First-principles data

PBEsol predicts that B2 FeCo has a cell volume (2 atoms) of 22.18 Å³ and a volume per atom of 11.09 Å³.
r2SCAN+D3(BJ) gives Y$_{2}$CI$_{2}$ (P$\bar{3}$m1) a volume of the conventional unit cell of 135.1 Å³, a number of formula units Z of 1 and a volume per atom of 27.02 Å³.